Q: What does r²SCAN give for Ba₃Sr₂Pd₂ (#12) (remark: metallic, and in good metals electrons carry most of the heat)?
A: The Pugh's ductility index (B/G) is 1.97, the v_l is 2.40 km s⁻¹, the transverse acoustic velocity is 1.32 km s⁻¹, the mean sound speed is 1.47 km s⁻¹, the Debye characteristic temperature is 126 K and the κ_min is 0.23 W m⁻¹ K⁻¹.

Q: What does r²SCAN give for CoBiAs (#14) (remark: metallic, and in good metals electrons carry most of the heat)?
A: The Pugh's ductility index (B/G) is 1.52, the v_l is 4.51 km s⁻¹, the transverse acoustic velocity is 2.67 km s⁻¹, the mean sound speed is 2.96 km s⁻¹, the Debye characteristic temperature is 331 K and the κ_min is 0.77 W m⁻¹ K⁻¹.

Task: estimate the r2SCAN+rVV10 result for Y₄GeBiTe₂ (#10) (remark: metallic, and in good metals electrons carry most of the heat).
Answer: Pugh's ductility index (B/G) 1.59, v_l 4.31 km s⁻¹, transverse acoustic velocity 2.52 km s⁻¹, mean sound speed 2.80 km s⁻¹, Debye characteristic temperature 271 K and κ_min 0.55 W m⁻¹ K⁻¹

Q: What does r2SCAN+rVV10 give for AlC4N2H4Br3 (C2/c)?
A: The Pugh's ductility index (B/G) is 1.91, the v_l is 3.19 km s⁻¹, the transverse acoustic velocity is 1.77 km s⁻¹, the mean sound speed is 1.97 km s⁻¹, the Debye characteristic temperature is 238 K and the κ_min is 0.62 W m⁻¹ K⁻¹.

Task: estimate the r²SCAN result for Nb₃N (#62) (remark: metallic, and in good metals electrons carry most of the heat).
Answer: Pugh's ductility index (B/G) 2.09, v_l 6.50 km s⁻¹, transverse acoustic velocity 3.51 km s⁻¹, mean sound speed 3.92 km s⁻¹, Debye characteristic temperature 472 K and κ_min 1.2 W m⁻¹ K⁻¹

Task: estimate the r²SCAN result for NbCrB₄ (#191) (remark: metallic, and in good metals electrons carry most of the heat).
Answer: Pugh's ductility index (B/G) 1.20, v_l 9.36 km s⁻¹, transverse acoustic velocity 5.88 km s⁻¹, mean sound speed 6.47 km s⁻¹, Debye characteristic temperature 939 K and κ_min 2.8 W m⁻¹ K⁻¹

Q: What does r²SCAN give for Y₃Pd₂Al₉ (#71) (remark: metallic, and in good metals electrons carry most of the heat)?
A: The Pugh's ductility index (B/G) is 1.55, the v_l is 6.12 km s⁻¹, the transverse acoustic velocity is 3.60 km s⁻¹, the mean sound speed is 3.99 km s⁻¹, the Debye characteristic temperature is 448 K and the κ_min is 1.1 W m⁻¹ K⁻¹.

Q: What does r²SCAN give for potassium Kurrol's salt (KPO₃)?
A: The Pugh's ductility index (B/G) is 1.84, the v_l is 4.57 km s⁻¹, the transverse acoustic velocity is 2.57 km s⁻¹, the mean sound speed is 2.86 km s⁻¹, the Debye characteristic temperature is 336 K and the κ_min is 0.84 W m⁻¹ K⁻¹.

Q: What does r²SCAN give for AgCuIn₁₀S₁₆ (#115)?
A: The Pugh's ductility index (B/G) is 2.92, the v_l is 4.74 km s⁻¹, the transverse acoustic velocity is 2.30 km s⁻¹, the mean sound speed is 2.58 km s⁻¹, the Debye characteristic temperature is 272 K and the κ_min is 0.65 W m⁻¹ K⁻¹.

Task: estimate the r²SCAN result for BaZnOS (P3m1).
Answer: Pugh's ductility index (B/G) 2.59, v_l 4.43 km s⁻¹, transverse acoustic velocity 2.23 km s⁻¹, mean sound speed 2.51 km s⁻¹, Debye characteristic temperature 269 K and κ_min 0.64 W m⁻¹ K⁻¹

Q: What does r²SCAN give for Ta₄ZnSi (#97) (remark: metallic, and in good metals electrons carry most of the heat)?
A: The Pugh's ductility index (B/G) is 1.55, the v_l is 5.36 km s⁻¹, the transverse acoustic velocity is 3.16 km s⁻¹, the mean sound speed is 3.50 km s⁻¹, the Debye characteristic temperature is 412 K and the κ_min is 1.0 W m⁻¹ K⁻¹.

Task: estimate the r2SCAN+rVV10 result for C₁₂H₁₂CoO₆ (#14).
Answer: Pugh's ductility index (B/G) 2.34, v_l 5.24 km s⁻¹, transverse acoustic velocity 2.74 km s⁻¹, mean sound speed 3.06 km s⁻¹, Debye characteristic temperature 433 K and κ_min 1.3 W m⁻¹ K⁻¹

Task: estimate the r²SCAN result for Na10Be4Si4O17 (P-43m).
Answer: Pugh's ductility index (B/G) 1.93, v_l 6.73 km s⁻¹, transverse acoustic velocity 3.73 km s⁻¹, mean sound speed 4.15 km s⁻¹, Debye characteristic temperature 557 K and κ_min 1.6 W m⁻¹ K⁻¹

Q: What does r²SCAN give for CaGeF₆ (#225)?
A: The Pugh's ductility index (B/G) is 2.44, the v_l is 5.99 km s⁻¹, the transverse acoustic velocity is 3.08 km s⁻¹, the mean sound speed is 3.45 km s⁻¹, the Debye characteristic temperature is 404 K and the κ_min is 1.0 W m⁻¹ K⁻¹.

Q: What does r²SCAN give for Rh₂ZnB (#63) (remark: metallic, and in good metals electrons carry most of the heat)?
A: The Pugh's ductility index (B/G) is 2.46, the v_l is 5.91 km s⁻¹, the transverse acoustic velocity is 3.04 km s⁻¹, the mean sound speed is 3.40 km s⁻¹, the Debye characteristic temperature is 444 K and the κ_min is 1.3 W m⁻¹ K⁻¹.

Q: What does r2SCAN+U give for ZnMn3Nb2O9 (P3c1)?
A: The Pugh's ductility index (B/G) is 2.85, the v_l is 6.45 km s⁻¹, the transverse acoustic velocity is 3.15 km s⁻¹, the mean sound speed is 3.54 km s⁻¹, the Debye characteristic temperature is 467 K and the κ_min is 1.4 W m⁻¹ K⁻¹.

Task: estimate the r²SCAN result for Ta₄AlB (#124) (remark: metallic, and in good metals electrons carry most of the heat).
Answer: Pugh's ductility index (B/G) 1.59, v_l 5.36 km s⁻¹, transverse acoustic velocity 3.14 km s⁻¹, mean sound speed 3.48 km s⁻¹, Debye characteristic temperature 417 K and κ_min 1.1 W m⁻¹ K⁻¹

Q: What does r²SCAN give for La₂FeB₁₀ (#55) (remark: metallic, and in good metals electrons carry most of the heat)?
A: The Pugh's ductility index (B/G) is 1.15, the v_l is 8.59 km s⁻¹, the transverse acoustic velocity is 5.45 km s⁻¹, the mean sound speed is 6.00 km s⁻¹, the Debye characteristic temperature is 815 K and the κ_min is 2.3 W m⁻¹ K⁻¹.

Q: What does r²SCAN give for Li3Sr3Ni4N4 (Immm) (remark: metallic, and in good metals electrons carry most of the heat)?
A: The Pugh's ductility index (B/G) is 2.02, the v_l is 5.54 km s⁻¹, the transverse acoustic velocity is 3.02 km s⁻¹, the mean sound speed is 3.37 km s⁻¹, the Debye characteristic temperature is 392 K and the κ_min is 0.99 W m⁻¹ K⁻¹.

Task: estimate the r²SCAN result for CaAl₂Ge₂O₈ (#147).
Answer: Pugh's ductility index (B/G) 2.38, v_l 6.75 km s⁻¹, transverse acoustic velocity 3.50 km s⁻¹, mean sound speed 3.92 km s⁻¹, Debye characteristic temperature 488 K and κ_min 1.3 W m⁻¹ K⁻¹

Q: What does r²SCAN give for CaNiSn₂ (#63) (remark: metallic, and in good metals electrons carry most of the heat)?
A: The Pugh's ductility index (B/G) is 1.98, the v_l is 4.09 km s⁻¹, the transverse acoustic velocity is 2.25 km s⁻¹, the mean sound speed is 2.51 km s⁻¹, the Debye characteristic temperature is 267 K and the κ_min is 0.61 W m⁻¹ K⁻¹.

Task: estimate the r2SCAN+rVV10 result for C₂₀H₁₂FeN₈Pt (#2).
Answer: Pugh's ductility index (B/G) 2.00, v_l 4.50 km s⁻¹, transverse acoustic velocity 2.46 km s⁻¹, mean sound speed 2.75 km s⁻¹, Debye characteristic temperature 370 K and κ_min 1.1 W m⁻¹ K⁻¹

Q: What does r2SCAN+rVV10 give for C₂₈H₂₂CuN₈O₆ (#2)?
A: The Pugh's ductility index (B/G) is 2.32, the v_l is 4.32 km s⁻¹, the transverse acoustic velocity is 2.26 km s⁻¹, the mean sound speed is 2.53 km s⁻¹, the Debye characteristic temperature is 358 K and the κ_min is 1.1 W m⁻¹ K⁻¹.

Q: What does r²SCAN give for Sr₂Fe₂Ge₂C (#12) (remark: metallic, and in good metals electrons carry most of the heat)?
A: The Pugh's ductility index (B/G) is 1.54, the v_l is 4.10 km s⁻¹, the transverse acoustic velocity is 2.42 km s⁻¹, the mean sound speed is 2.68 km s⁻¹, the Debye characteristic temperature is 295 K and the κ_min is 0.68 W m⁻¹ K⁻¹.

Task: estimate the r2SCAN+rVV10 result for Ba₃Zr₂S₆ (#167) (remark: metallic, and in good metals electrons carry most of the heat).
Answer: Pugh's ductility index (B/G) 1.75, v_l 4.78 km s⁻¹, transverse acoustic velocity 2.72 km s⁻¹, mean sound speed 3.03 km s⁻¹, Debye characteristic temperature 306 K and κ_min 0.66 W m⁻¹ K⁻¹

Q: What does r²SCAN give for BaPt₂GaSi (#129) (remark: metallic, and in good metals electrons carry most of the heat)?
A: The Pugh's ductility index (B/G) is 6.14, the v_l is 3.47 km s⁻¹, the transverse acoustic velocity is 1.27 km s⁻¹, the mean sound speed is 1.44 km s⁻¹, the Debye characteristic temperature is 157 K and the κ_min is 0.45 W m⁻¹ K⁻¹.

Q: What does r²SCAN give for LaTiNbO₆ (#163)?
A: The Pugh's ductility index (B/G) is 2.66, the v_l is 6.58 km s⁻¹, the transverse acoustic velocity is 3.30 km s⁻¹, the mean sound speed is 3.70 km s⁻¹, the Debye characteristic temperature is 462 K and the κ_min is 1.3 W m⁻¹ K⁻¹.

Task: estimate the r²SCAN result for Y₂MgGa (#123) (remark: metallic, and in good metals electrons carry most of the heat).
Answer: Pugh's ductility index (B/G) 1.66, v_l 4.70 km s⁻¹, transverse acoustic velocity 2.72 km s⁻¹, mean sound speed 3.02 km s⁻¹, Debye characteristic temperature 307 K and κ_min 0.66 W m⁻¹ K⁻¹

Q: What does r2SCAN+U give for Sc₂HfVO₆ (#146)?
A: The Pugh's ductility index (B/G) is 2.27, the v_l is 7.02 km s⁻¹, the transverse acoustic velocity is 3.69 km s⁻¹, the mean sound speed is 4.13 km s⁻¹, the Debye characteristic temperature is 541 K and the κ_min is 1.5 W m⁻¹ K⁻¹.

Q: What does r²SCAN give for NbNiIn (#216)?
A: The Pugh's ductility index (B/G) is 2.02, the v_l is 5.45 km s⁻¹, the transverse acoustic velocity is 2.98 km s⁻¹, the mean sound speed is 3.32 km s⁻¹, the Debye characteristic temperature is 380 K and the κ_min is 0.94 W m⁻¹ K⁻¹.

Task: estimate the r²SCAN result for La₆CN₃F₂ (#12) (remark: metallic, and in good metals electrons carry most of the heat).
Answer: Pugh's ductility index (B/G) 1.89, v_l 5.01 km s⁻¹, transverse acoustic velocity 2.79 km s⁻¹, mean sound speed 3.11 km s⁻¹, Debye characteristic temperature 348 K and κ_min 0.84 W m⁻¹ K⁻¹

Task: estimate the r²SCAN result for Sc₈Ga₂Sn (#12) (remark: metallic, and in good metals electrons carry most of the heat).
Answer: Pugh's ductility index (B/G) 1.97, v_l 5.22 km s⁻¹, transverse acoustic velocity 2.87 km s⁻¹, mean sound speed 3.20 km s⁻¹, Debye characteristic temperature 340 K and κ_min 0.78 W m⁻¹ K⁻¹